| Formula | Symmetry | Functional | Result |
|---|---|---|---|
| ZrRhPtGa | I-4m2 | r2SCAN | modulus of elasticity in shear 58.0 GPa; modulus of elasticity 158 GPa; Poisson's ratio (μ) 0.37; ρ_calc 12 g/cm^3; inverse volume compressibility 197 GPa; universal anisotropy factor AU 3.1 |
| Hf2Cu3Au | P4mm | r2SCAN | modulus of elasticity in shear 42.2 GPa; modulus of elasticity 116 GPa; Poisson's ratio (μ) 0.37; ρ_calc 13 g/cm^3; inverse volume compressibility 153 GPa; universal anisotropy factor AU 6.2 |
| Ag2Al5 | R-3m | r2SCAN | modulus of elasticity in shear 34.0 GPa; modulus of elasticity 91.4 GPa; Poisson's ratio (μ) 0.34; ρ_calc 5.10 g/cm^3; inverse volume compressibility 97.2 GPa; universal anisotropy factor AU 0.86 |
| VRh2Pt4 | C2/m | r2SCAN | modulus of elasticity in shear 114 GPa; modulus of elasticity 299 GPa; Poisson's ratio (μ) 0.31; ρ_calc 17 g/cm^3; inverse volume compressibility 258 GPa; universal anisotropy factor AU 0.45 |
| ZnB4N4 | P-3m1 | r2SCAN | modulus of elasticity in shear 77 GPa; modulus of elasticity 187 GPa |
| CaTaB4 | P6/mmm | r2SCAN | modulus of elasticity in shear 197 GPa; modulus of elasticity 445 GPa; Poisson's ratio (μ) 0.13; ρ_calc 7.06 g/cm^3; inverse volume compressibility 198 GPa; universal anisotropy factor AU 0.16 |
| Mn2CoSn3 | Cmmm | r2SCAN | modulus of elasticity in shear 47 GPa |
| YRu2Ge2 | I4/mmm | r2SCAN | modulus of elasticity in shear 67 GPa; modulus of elasticity 175 GPa |
| C6H4CuN2O10 | C2/c | r2SCAN+rVV10 | modulus of elasticity in shear 13.7 GPa; modulus of elasticity 35.1 GPa; Poisson's ratio (μ) 0.29; ρ_calc 2.47 g/cm^3; inverse volume compressibility 23.2 GPa; universal anisotropy factor AU 3.1 |
| ScCo2SiC | Cmcm | r2SCAN | modulus of elasticity in shear 92.7 GPa; modulus of elasticity 240 GPa; Poisson's ratio (μ) 0.30; ρ_calc 5.68 g/cm^3; inverse volume compressibility 196 GPa; universal anisotropy factor AU 0.42 |
| B6OS6 | P-3m1 | r2SCAN+rVV10 | modulus of elasticity in shear 41 GPa; modulus of elasticity 100 GPa |
| Ag2NiMnO4 | P2/c | r2SCAN+U | modulus of elasticity in shear 43 GPa; modulus of elasticity 118 GPa |